Calculated properties

crystal; symmetry; case; theory; wavenumber below which vibrational modes carry 50% of the heat current [cm⁻¹]; wavenumber below which vibrational modes carry 90% of the heat current [cm⁻¹]
CrSi2-type TaGe₂; -; 300 K; r²SCAN; 69; 143
Hf₂N₂S; #194; 600 K; r²SCAN; 82; 193